Computed values

We ran LDA on Ba₂PCl in R-3m, #166 and found that its cell volume (hexagonal axes, 12 atoms) is 392.4 Å³.
We ran r²SCAN+rVV10 on K3Na3CuBr8 in C2/m and found that its cell volume is 919.2 Å³, its number of atoms in the cell is 30 and its volume per atom is 30.64 Å³.
We ran r2SCAN on Cu₂Cs₃I₅ in Pnma, #62 and found that its cell volume is 1746 Å³ and its number of formula units Z is 4.
When Zn₃AuIr₂ in Cmmm, #65 is calculated with HISS, the cell volume is 167.9 Å³ and the number of atoms in the cell is 12.
When Ni₃GeTe₂ in P6₃/mmc, #194 is calculated with r²SCAN+rVV10, the cell volume is 216.5 Å³ and the number of formula units Z is 2.
When LuNaF₄ in Cmc2₁, #36 is calculated with r²SCAN+rVV10, the cell volume (Z = 4) is 388.3 Å³.
When SnHfO₄ in P2₁2₁2, #18 is calculated with PBEsol, the cell volume (Z = 2) is 143.6 Å³.
When Pd₃NiCdO₈ in R-3m, #166 is calculated with r²SCAN+U, the cell volume (hexagonal axes) is 489.1 Å³ and the number of formula units Z is 3.
When Tc₂CrNaO₆ in R3, #146 is calculated with r²SCAN+U, the cell volume (hexagonal axes) is 327.3 Å³ and the number of formula units Z is 3.
We ran r2SCAN on SrCoSb2S5 in P-1 and found that its cell volume is 446.9 Å³ and its number of formula units Z is 2.
When AlCo₂Nb in P4/mmm, #123 is calculated with MACE-MPA-0 (machine-learned potential), the cell volume (4 atoms) is 52.14 Å³.
When WTa in Fd-3m, #227 is calculated with PET-OMat-S (machine-learned potential), the cell volume is 272.9 Å³ and the number of atoms in the cell is 16.